DFT results

NbTi3P5 (P21/m)
functional: r²SCAN+rVV10
mass density: 4.72 g cm⁻³
decomposition energy (negative if stable): 76 meV/atom
cohesive energy of the solid: 5.44 eV per atom
electronic density of states at the Fermi level N(E_F): 0.38 per eV per atom

arsenic-tellurium-selenium glass (30 at.% As, 56 at.% Te and 14 at.% Se)
functional: r²SCAN+rVV10
remark: a learned potential made the glass
ρ: 5.319 g cm⁻³
E: 18.423 GPa
mean coordination: 2.400
bond length averaged over all bonds: 2.651 angstrom
formation energy E_f: 0.087 eV per atom

Mn3Pt (P-4m2)
functional: r²SCAN
mass density: 10.25 g cm⁻³
cohesive energy of the solid: 4.31 eV per atom
electronic density of states at the Fermi level N(E_F): 0.59 per eV per atom

RuO4 (I-43m)
functional: r²SCAN+rVV10
mass density: 3.34 g cm⁻³
cohesive energy of the solid: 4.28 eV per atom
observed: RuO4 (monoclinic, C2/c): density = 3.29 g/cm³ (relative density)

BiSn2In8 (C2/m)
functional: r²SCAN
mass density: 7.39 g cm⁻³

Si27.2O60.5Na12.3 glass
functional: r²SCAN+rVV10
remark: a learned potential made the glass
ρ: 2.33 g cm⁻³

Zr4N5 (Cmcm)
functional: r²SCAN
mass density: 6.36 g cm⁻³
cohesive energy of the solid: 7.01 eV per atom
electronic density of states at the Fermi level N(E_F): 0.104 per eV per atom

iron-silicon-phosphorus glass (79 at.% Fe, 5 at.% Si and 16 at.% P)
functional: r²SCAN
remark: a learned potential made the glass
ρ: 7.04 g cm⁻³

V3P2O8 (Cmce)
functional: r²SCAN+U
mass density: 4.23 g cm⁻³
decomposition energy (negative if stable): 25 meV/atom

amorphous Hf60Ba35Sc5 oxide
functional: r²SCAN+rVV10
remark: a learned potential made the glass
ρ: 7.38 g cm⁻³

GaAu3Ca (I4mm)
functional: PBEsol
mass density: 11.38 g cm⁻³
mean nearest-neighbour distance: 2.634 angstrom
cell parameter a: 4.192 angstrom
c: 11.64 angstrom
mean separation ⟨d⟩ between calcium and its 18 closest neighbors: 3.487 angstrom

Sc3BiO6 (Pmc21)
functional: r²SCAN+rVV10
mass density: 6.09 g cm⁻³
decomposition energy (negative if stable): 79 meV/atom
cohesive energy of the solid: 6.42 eV per atom

iron-hafnium-boron glass (67 at.% Fe, 5 at.% Hf and 28 at.% B)
functional: r²SCAN
remark: a learned potential made the glass
ρ: 7.91 g cm⁻³

Al2B (R-3m)
functional: r²SCAN
mass density: 2.85 g cm⁻³
decomposition energy (negative if stable): 62 meV/atom
cohesive energy of the solid: 4.43 eV per atom
electronic density of states at the Fermi level N(E_F): 0.25 per eV per atom

CsIBr6 (R-3)
functional: HSE06
mass density: 3.840 g cm⁻³
mean nearest-neighbour distance: 2.798 angstrom
cell parameter a: 10.86 angstrom
c: 9.386 angstrom
mean first-shell distance ⟨R⟩ for the Br site: 2.655 angstrom

VNbO5 (Pnma)
functional: r²SCAN+rVV10
mass density: 3.24 g cm⁻³
decomposition energy (negative if stable): 19 meV/atom
cohesive energy of the solid: 6.41 eV per atom